Calculations on LiYb2IrO6 (P21/c) with r2SCAN yield an energy of formation of -2.38 eV per atom.

Calculations on Mg2Sc2Pd3Pt9 (Cm) (Cm chemical order, 33% hetero-pairs) with optB88-vdW (remark: doubtful: it includes the strain energy of another functional's geometry) yield an energy of formation of -0.83 eV per atom.

With r2SCAN, we obtain for Mg4Pt2Ag (I4/mmm) an energy of formation of -0.60 eV per atom.

Calculations on ordered Ba0.5Sr0.5Ga0.5Al0.5 (Amm2) with r2SCAN yield an energy of formation of -0.33 eV per atom.